DFT results

Crystal	Space group	Case	Theory	Remark	Result	measured
interface of Al0.75Ga0.25As0.1875P0.625Sb0.1875 with SiGe (Ge content 87.5%), pseudomorphic on GaAs(110)	-	-	HSE06+SOC	-	valence band discontinuity ΔEv (positive if higher in Al0.75Ga0.25As0.1875P0.625Sb0.1875) -0.934 eV; calculated band gap of Al0.75Ga0.25As0.1875P0.625Sb0.1875 1.690 eV; calculated band gap of Si0.125Ge0.875 0.764 eV	-
rhombohedral Hf2Mn3Al	R-3m	-	r2SCAN	-	normalized volume derivative of the magnetic moment, (V/M)(dM/dV) 1.34; inverse volume compressibility 96.9 GPa	-
triclinic CaGe2O5	-	hole transport	HSE06+SOC	-	max. power factor/τ (T = 300 K) 14 ×10¹⁰ W/(m K² s); max. power factor/τ (T = 600 K) 21 ×10¹⁰ W/(m K² s); max. power factor/τ (T = 900 K) 22 ×10¹⁰ W/(m K² s)	-
Cd3SiO5	P4/nmm	As on Si's site, in the growth that favours it most	r2SCAN with HSE06 band edges	-	defect formation energy at the valence band maximum (q = +1) -2.02 eV	-
triclinic Ga2GeO5	P-1	temperature: 300	Boltzmann equation in r2SCAN	-	lattice thermal conductivity (κxx + κyy + κzz)/3 at 300 K (r2SCAN, BTE) 9.66 W/m-K; lowest directional κL at 300 K (r2SCAN) 7.90 W/m-K; κph anisotropy ratio (max/min, 300 K, r2SCAN-BTE) 1.45; mean relative phonon linewidth at 300 K (BTE, r2SCAN) 1.66 %; proportion of κL due to wave-like phonon tunnelling at 300 K (Boltzmann equation, r2SCAN) 6.36 %	-
tetragonal Ti4CoZn3	P4/mmm	-	r2SCAN	-	heat of formation -0.27 eV per atom	-
rhombohedral Y5Sc3As8	R-3m	-	r2SCAN	-	heat of formation -1.71 eV per atom	-
cubic VN	-	-	vdW-DF3-opt2	-	calculated band gap 0.00 eV	band gap = 0 eV (NaCl type, a metal, no gap)
Mg6Zn5Al	Cmmm	-	r2SCAN	-	CIELAB lightness 90; a* (CIELAB colour) 2; CIE 1976 b* coordinate -4; C* 5	-
rhombohedral Li2PdTeO6	R3	-	r2SCAN	-	dNN(Te–O) 1.94 Å; dNN(Li–O) 2.00 Å; dNN(Pd–O) 2.00 Å	-
orthorhombic Ba2InTiS5	Cmc21	-	r2SCAN+rVV10	-	magnetization M 0.00 μ_B/atom	-
rhombohedral IrCo7(11-20) slab	R-3m	6.3 Å film	r2SCAN	doubtful: the cells may be in different spin or electronic states, so their differences needn't come from the stated change	surface energy σ 2.53 J/m^2	-
cubic PaGe3	Pm-3m	-	r2SCAN	-	volume per atom 19.2 A^3/atom	-
tetragonal ZrRhAu2	I4/mmm	-	r2SCAN	-	minimum Au–Au interatomic distance 2.76 Å; dNN(Zr–Rh) 2.76 Å	-
monoclinic Na2Si2O5	P21/c	-	r2SCAN	-	electron effective mass for density of states calculations 0.51 m0; effective density of states in the conduction band at 300 K 9.2e+18 cm⁻³; CB1–CB2 separation 1.01 eV; effective mass (holes) 12 m0; m*_DOS,h 15 m0; effective DOS Nv (T = 300 K) 1.5e+21 cm⁻³	-
KAsN2	Fd-3m	-	r2SCAN	-	median optical excitation energy 7.856 eV	-
trigonal Sr2SnAsF3	P3m1	-	HSE06 with spin-orbit coupling	-	HSE06 k-linear spin-splitting coefficient at the CBM 0.10 eV Å; overall proportion of CBM spin polarization along one axis from HSE06 50 %; HSE06 lowest direct band gap minus fundamental band gap, both including spin–orbit coupling 0.00 eV; ΔE_valley (VBM, HSE06) 0.000 meV; Rashba character of the spin texture around the conduction band minimum in HSE06 100 %; proportion of Rashba-type spin texture at the VB edge calculated with HSE06 0.00 %	-
cubic Pd3Cd	Pm-3m	on the lattice of Pd3In	PET-MAD-S 1.6 (machine-learned potential)	-	incompressibility 134 GPa	-
FrCsRb2Pt2H4	Amm2	-	r2SCAN	-	Γ-point frequency of the computational cell's topmost phonon branch 1988 1/cm; energy relative to the composition-weighted average of Fr3CsPt2H4 and CsRb3Pt2H4 in their Amm2 forms 3.666 meV atom⁻¹	-
ZnFeSn2O6	P1	-	r2SCAN+U	-	volume per atom 11.6 A^3/atom	-
orthorhombic EuBiW2O9	Pnma	-	HSE06	-	calculated band gap 2.78 eV	-
tetragonal CsAuBr3 perovskite	I4/mmm	at 300 K	r2SCAN+rVV10	-	median heat-carrier MFP 4.2 nm; κ-weighted median phonon speed 1.3 km s⁻¹; median relaxation time of heat-carrying phonons 3.3 ps	-
CaGa2Al6	P4/mmm	-	r2SCAN	-	incompressibility 76 GPa	-
rhombohedral Sr2AgN	R-3m	-	r2SCAN+rVV10	-	B/G 1.84; vl 3.79 km s⁻¹; transverse elastic wave velocity vt 2.13 km s⁻¹; average elastic wave velocity vm 2.37 km s⁻¹; Debye temperature (ΘD) 243 K; κ_min 0.53 W/m-K	-